First-principles data

Li8SnSi (No. 12)
functional: r2SCAN
volume of the unit cell: 333.8 Å³
number of formula units Z: 2

Na2MnSnI6 (No. 146)
functional: PET-OMat-S (machine-learned potential)
volume of the unit cell (hexagonal axes, Z = 3): 1148 Å³

Y4NiMn3O12 (No. 2)
functional: r²SCANh
volume of the unit cell: 219.4 Å³
number of formula units Z: 1

YZnGa3 (No. 107)
functional: PET-OMAD-S (machine-learned potential)
volume of the unit cell: 181.0 Å³
number of atoms in the cell: 10

NaScZn4N4 (No. 10)
functional: PET-OMat-S (machine-learned potential)
volume of the unit cell (10 atoms): 118.1 Å³

Sr2ZrTiO6 (No. 123)
functional: r2SCAN
volume of the unit cell (10 atoms): 131.9 Å³
volume per atom: 13.19 Å³

La2NiN2 (Fmmm)
functional: PET-OMat-S (machine-learned potential)
volume of the unit cell (20 atoms): 341.9 Å³

Zr3O (No. 167)
functional: SevenNet-0 (machine-learned potential)
volume of the unit cell (hexagonal axes, 24 atoms): 439.1 Å³

Cr4MnCoC2 (No. 26)
functional: PBE
volume of the unit cell (16 atoms): 152.0 Å³

SbTeSe3 (No. 11)
functional: r²SCAN+rVV10
volume of the unit cell: 317.5 Å³
number of formula units Z: 2

Pd4B (No. 221)
functional: r2SCAN
volume of the unit cell (Z = 1): 70.20 Å³

WMo2Se6 (P-6m2)
functional: rev-vdW-DF2
volume of the unit cell (Z = 1): 190.5 Å³